formula; symmetry; system; functional; remark; result
Pd3B; Imm2, no. 44; -; r2SCAN; -; "elastic tensor component C44 42.0 GPa; elastic tensor component C55 12.6 GPa; elastic tensor component C66 54.9 GPa"
CsNb(PO4)2; C2/m, no. 12; -; r2SCAN; -; ε(0) 9.9
Mo2Rh6Pt; C2/m, no. 12; -; r2SCAN; -; "imaginary part of the interband dielectric function at 0.5 eV 209; imaginary part of the interband dielectric function at 0.75 eV 130; imaginary part of the interband dielectric function at 1 eV 78; imaginary part of the interband dielectric function at 1.25 eV 68; imaginary part of the interband dielectric function at 1.5 eV 59; imaginary part of the interband dielectric function at 2 eV 50"
Sc2RuAg3; P4/mmm, no. 123; -; r2SCAN; -; "imaginary part of the interband dielectric function at 3 eV 11; imaginary part of the interband dielectric function at 5 eV 7.5"
MgZn2O3; I-4m2, no. 119; temperature: 300; Boltzmann equation in PET-MAD, on a structure that the potential relaxed and DFT didn't; -; "average lattice thermal conductivity at room temperature from the Boltzmann transport equation with a machine-learned potential 35.84 W/(m K); κ_ph at room temperature along the most thermally conductive direction, from the BTE using a machine learning potential (MLP) 40.06 W/(m K); MLIP-BTE phonon thermal conductivity at room temperature, minimised over all directions 27.39 W/(m K); ratio of largest to smallest principal lattice thermal conductivity at room temperature from the phonon Boltzmann equation with a machine-learnt potential 1.46; isotopically pure mean κ_L at room temperature (MLIP, BTE) 38.78 W/(m K); mean frequency-normalised phonon linewidth at room temperature from MLIP-based Boltzmann transport 0.83 %"
ordered BaMg1.5Zn0.5; R-3m, no. 166; -; LDA; -; density of electronic states g(E) within roughly 0.2 eV on either side of the Fermi level 1.062 states/eV per atom
Sc2ZrFeCu2Al3; Amm2, no. 38; -; r2SCAN; -; "electron occupation of the 3d subshell per copper atom 9.7; occupied Cu 3d band center relative to the Fermi level -3.50 eV; electron occupation of the 3p subshell per aluminum atom 2.6; occupied Al 3p band center relative to the Fermi level -2.86 eV"
LaNiPd; P-6m2; -; r2SCAN; -; "color coordinate L* 79; a* 1; b* value 1; CIELAB chroma C* 1"
RbVBr3; P63/mmc, no. 194; -; r²SCAN+U+rVV10; -; "principal EFG component V_zz at the Rb site 1.49 ×10²¹ V/m²; (V_xx − V_yy)/V_zz at the Rb site 0.00; unsigned quadrupole coupling constant (QCC) of Rb 4.80 MHz; highest Rb NQR frequency 2.40 MHz; principal EFG component V_zz at the V site -0.26 ×10²¹ V/m²; (V_xx − V_yy)/V_zz at the V site 0.03"
La2NiAl7; I41md, no. 109; -; r2SCAN; -; bulk modulus B_0 81 GPa
Ru2Pd3Sb5; Pnma, no. 62; -; r²SCAN+rVV10; -; "theoretical density 9.63 g cm⁻³; energy relative to competing phases 44 meV/atom; atomization energy per atom 4.39 eV/atom; total DOS at the Fermi energy 0.45 per eV per atom"
LaV2Al20; Fd-3m; -; r2SCAN; -; magnetic moment 0.00 μB/atom
Zr3Se; P42/n; (100) surface, ending in Zr over Se; r2SCAN; -; γ_surf 1.65 J/m²
Al2Ge2O7; P21/c, no. 14; -; r2SCAN; -; "pressure derivative of the band gap 41.6 meV/GPa; calculated hydrostatic deformation potential of the gap (dE_g/dlnV) -5.36 eV; calculated volume deformation potential of the minimum direct band gap -5.25 eV; hydrostatic bulk modulus 129 GPa"
Cu2AgZn; P4/mmm; on the lattice of Pd2AgZn; MACE-MPA-0 (machine-learned potential); -; softest optical mode frequency at q = 0 (negative if unstable) 75.27 cm-1
CoSn(10-10) (P6/mmm) deposited on ZnGeN2(120) (Pna21); -; -; r²SCAN+rVV10; this method failed a lab check: work of separation; interface separation energy 2.10 J/m²